Calculated properties

At the DFT (r2SCAN) level, Ga3Sc2 (space group Fdd2) shows a conventional cell volume (Z = 8) of 731.6 Å³ and a volume per atom of 18.29 Å³.

According to DFT-PBEsol, Th3As4 (space group R-3m) has a conventional cell volume (hexagonal axes, 21 atoms) of 548.8 Å³ and a volume per atom of 26.13 Å³.

At the r2SCAN+rVV10 level, Nb2O5 (space group Pmmn) shows a conventional cell volume of 195.0 Å³ and a number of formula units Z of 2.

According to DFT (r2SCAN), PdAu (space group Imma) has a conventional cell volume (Z = 8) of 259.7 Å³.

According to DFT-PBEsol, KLu2F7 (space group Cmmm) (remark: doubtful: two programs disagree under PBEsol) has a conventional cell volume (Z = 2) of 320.5 Å³ and a volume per atom of 16.03 Å³.

At the rVV10 level, Ga2AsI (space group P3m1) shows a conventional cell volume of 520.9 Å³ and a number of formula units Z of 4.

According to revTPSS, CuAuTe2 (space group P3m1) has a conventional cell volume of 106.7 Å³, a number of atoms in the cell of 4 and a volume per atom of 26.67 Å³.

At the DFT (r2SCAN) level, AlNi3Sc3 (space group Cmcm) shows a conventional cell volume of 452.8 Å³ and a number of formula units Z of 4.